Calculated properties

trigonal CsRbPdC2 (P3m1, no. 156)
functional: PET-OMat-S (machine-learned potential)
average volume per atom: 29.0 Å³ per atom

ν-neodymium orthoborate
functional: r²SCAN
remark: 4f levels left out
theoretical minimum direct band gap: 5.83 eV